DFT results

Q: What does AM05 give for CsCl-type YMg?
A: The unit cell volume is 53.59 Å³ and the number of atoms in the cell is 2.

Q: What does PET-OMat-S+D3(BJ) (machine-learned potential) give for Mg3Cd2ZnS6 (P3m1)?
A: The cell volume is 273.0 Å³ and the number of formula units Z is 1.